Simulation summary

trigonal yttrium oxyfluoride, Zr_{Y} center; r²SCAN with HSE06 band edges; E_ZPL (hole capture, initial charge 0): 5.52 eV; relaxation energy for hole capture in charge state 0: 1.23 eV; average vibrational quantum for hole capture by a center of charge 0: 63 meV; lower-bound Huang-Rhys factor for capture of a hole by the defect with charge 0: 19.5; crossing-point barrier for nonradiative multiphonon hole capture by the center in charge state 0: 3.74 eV; vertical emission energy for radiative hole capture by the 0 state: 4.29 eV
Ga4AlN2P3 (R3m), Si substituting for Ga (site 3 of 4), 1 in 12; r2SCAN meta-GGA; substitution energy E_sub: 0.57 eV
defect chalcopyrite zinc gallium telluride, Zn_{Ga} center, crystallographic site 2c, frac. coords. [0, 0.5, 0.25]; HSE06 hybrid DFT; (0/-1) acceptor level above the valence band: 0.05 eV; (0/-1) acceptor level below the conduction band: 1.76 eV
IrSr4Ba (C2/c, monoclinic); r2SCAN meta-GGA; intraband plasma frequency: 1.75 eV; Fermi velocity vF (rms): 3.21 ×10⁵ m/s; ρ0λ product: 55.0 ×10⁻¹⁶ Ω m²; minimum plasma frequency: 1.34 eV; maximum plasma frequency: 1.94 eV; ρλ along the most favorable axis: 45.2 ×10⁻¹⁶ Ω m²
PdNa2F6 (P-3m1, trigonal), under an applied pressure of 5 GPa; r2SCAN meta-GGA; minimum optical phonon frequency ω_min at the Γ point (imaginary modes negative): -130.8 cm^-1; ⟨ε∞⟩: 2.670; long-wavelength index of refraction (isotropic average): 1.634; optical anisotropy Δn (ne − no): -0.120
NiPdSi2 (P21/m); r2SCAN meta-GGA; Ni 3d electron count per atom (filled states): 8.9; EF-referenced center of mass of the occupied Ni 3d partial DOS: -2.97 eV; Pd 4d electron count per atom (filled states): 9.2; EF-referenced center of mass of the occupied Pd 4d partial DOS: -4.66 eV; Si 3p electron count per atom (filled states): 2.8; EF-referenced center of mass of the occupied Si 3p partial DOS: -4.51 eV
C16H10AgF6N4O2Sb (P-1, triclinic), 121Sb Mössbauer effect; r²SCAN+rVV10; isomer shift (IS) at the Sb site relative to InSb: 9.88 mm/s; Mössbauer quadrupole coupling of antimony: -0.55 mm/s; principal component of the electric field gradient at the antimony site: 1.25 ×10²¹ V/m²; quadrupole asymmetry parameter for antimony: 0.43
Fe2CuSr3O9 (P-3m1, trigonal); r²SCAN+U; volume per atom: 11.3 A^3/atom
high-pressure uranium(VI) oxide, temperature: 600 K; r2SCAN meta-GGA; grain-interior phonon thermal conductivity parallel to a at 100 nm grain size: 2.0 W/(m·K); κL ∥ b (within one 100 nm grain): 2.1 W/(m·K); κL ∥ c (within one 100 nm grain): 1.5 W/(m·K)
AgFeOSe (P4/nmm); r2SCAN meta-GGA; computed band gap: 0.06 eV
In3AsSe3 (Cm, monoclinic); HSE06+SOC; intrinsic conductivity per unit relaxation time (σ/τ) at T = 600 K: 0.00098 ×10¹⁸ per Ω m s; intrinsic conductivity per unit relaxation time (σ/τ) at T = 900 K: 0.030 ×10¹⁸ per Ω m s
HfSe2 on PtSe2; r²SCAN+rVV10 with HSE06 band edges; CBM of the top layer relative to the bottom layer: -0.622 eV
KGeWO5 (C2/c, monoclinic); r²SCAN+U; energy above the ground-state hull: 52 meV per atom; calculated density: 5.73 g/cc
Lu2SiPO6N (Cm); HSE06 hybrid DFT; formation energy per atom: -2.91 eV per atom
Al3DySrO7 (Cmm2, orthorhombic); r2SCAN meta-GGA (remark: 4f levels left out); energy above the ground-state hull: 23 meV per atom; calculated density: 4.76 g/cc
SnZnNa2Ge4 (I-42d, tetragonal); r2SCAN meta-GGA; calculated density: 4.84 g/cc; cohesive energy of the solid: 2.92 eV per atom
ThCs2Br4Cl2 (C2/m, monoclinic); r²SCAN+rVV10; Cs 5p electron count per atom (filled states): 6.0; normalized first moment of the occupied Cs 5p projected density of states about the VBM: -6.49 eV; Th 6d electron count per atom (filled states): 2.2; Th 5f electron count per atom (filled states): 0.7; normalized first moment of the occupied Th 5f projected density of states about the VBM: -0.86 eV; Br 4p electron count per atom (filled states): 5.5
Ga6Cu6Mg (Immm, orthorhombic); r2SCAN meta-GGA; mean energy for a set of vacant lattice sites: 0.40 eV
Sr3Mg2Cu2As4 (P-3m1), at 300 K; r2SCAN meta-GGA; frequency below which phonons contribute 50% of κL: 62 cm^-1; frequency below which phonons contribute 90% of κL: 131 cm^-1
chalcopyrite CdSiSb2; HSE06 hybrid DFT; Hill-averaged shear modulus GH: 27.35 GPa; VRH-averaged elastic modulus E: 69.83 GPa; second-order elastic constant C11: 78.91 GPa; second-order elastic constant C12: 38.52 GPa; second-order elastic constant C13: 40.55 GPa; second-order elastic constant C33: 72.07 GPa
CoY3B7 (Cmcm, orthorhombic); r2SCAN meta-GGA; N_4d(EF) of Y in states/(eV·Y atom): 0.35; N_3d(EF) of Co in states/(eV·Co atom): 0.56; N_2p(EF) of B in states/(eV·B atom): 0.093
Cs5CuO2Se (P4/mmm); r²SCAN+rVV10; CBM effective mass: 0.74 m₀
NiLa2O2 (I4/mmm, tetragonal), same cell size and shape as La2NiN2; HSE12; minimum optical phonon frequency ω_min at the Γ point (imaginary modes negative): 99.74 cm^-1
In2Ti7B12 (P-6m2, hexagonal); DFT (PBEsol); shear modulus: 124 GPa; modulus of elasticity in tension: 310 GPa